Calculated properties

Ga3PBi2 in P4/mmm
functional: N12
DOS near EF (about ±0.2 eV): 0.428 states/eV per atom

BaNi2Ga2 in C2/m
functional: rSCAN
DOS near EF (about ±0.2 eV): 0.612 states/eV per atom

FeB (iron monoboride) in P-6m2
functional: WC
DOS near EF (about ±0.2 eV): 0.441 states/eV per atom
average band velocity magnitude at EF: 3.638 10⁵ m/s

TiCoSi in P4/nmm, at 15 GPa
functional: GGA-PBEsol
DOS near EF (about ±0.2 eV): 0.803 states/eV per atom

HfRh4In2Si in P4/mmm, (001) biaxial strain, ε∥ = +2%, ε⊥ = 0
functional: r2SCAN+SOC
DOS near EF (about ±0.2 eV): 0.502 states/eV per atom
energy difference ΔE with respect to the unstrained lattice: 15.14 meV per atom
half-trace of the in-plane stress tensor (compression negative): 7.394 GPa

SrLaO4 in Cm, under biaxial strain of +0.75% in the (100) plane
functional: HSE
DOS near EF (about ±0.2 eV): 0.442 states/eV per atom

Ni3In in P63/mmc, +1.5% biaxial strain in the (0001) plane
functional: HSE
DOS near EF (about ±0.2 eV): 0.354 states/eV per atom
spin polarization ratio near the Fermi energy: -29.67 %
highest spin moment of any atom: 0.647 μ_B

InScPt2Ga2 in P-3m1
functional: GGA-PBEsol
DOS near EF (about ±0.2 eV): 0.452 states/eV per atom

VRu3 in Pm-3m
functional: r²SCAN
DOS near EF (about ±0.2 eV): 1.117 states/eV per atom
average band velocity magnitude at EF: 4.602 10⁵ m/s

V2MoSn in Ama2, -0.75% biaxial strain in the (010) plane
functional: BEEF-vdW
remark: doubtful: the average over energy may be far from the value at the Fermi level itself, and can even change the other way
DOS near EF (about ±0.2 eV): 0.650 states/eV per atom

ZnZr3N in Pmmm
functional: r²SCAN
DOS near EF (about ±0.2 eV): 0.552 states/eV per atom
ħω_p (directional average): 3.442 eV
ρ0λ averaged over transport directions: 17.02 10⁻¹⁶ Ω m²

HfZrAsP in R3m
functional: r²SCAN
DOS near EF (about ±0.2 eV): 0.141 states/eV per atom

Ni2Si (dinickel silicide) in Pmmn, cell parameters taken from Ni2Ge
functional: GGA-PBEsol
DOS near EF (about ±0.2 eV): 0.427 states/eV per atom
ħω_p (directional average): 4.065 eV
ρ0λ averaged over transport directions: 13.64 10⁻¹⁶ Ω m²
experiment: unstrained Ni2Si (Pnma): plasma energy 2.4 eV (optical)

GeHf2SiSb2 in P-4m2
functional: r2SCAN+D3(BJ)
DOS near EF (about ±0.2 eV): 0.307 states/eV per atom

Ni4Cu3Al in I4/mmm, (100) surface, 9.0 Å film
functional: N12
DOS near EF (about ±0.2 eV): 0.615 states/eV per atom

hexagonal tantalum disilicide
functional: r²SCAN
DOS near EF (about ±0.2 eV): 0.307 states/eV per atom

Mg3La3NiPd2 in P-62m, under biaxial strain of +2% in the (10-10) plane
functional: AM05
DOS near EF (about ±0.2 eV): 0.780 states/eV per atom

HfTiN in P4/nmm
functional: WC
DOS near EF (about ±0.2 eV): 0.532 states/eV per atom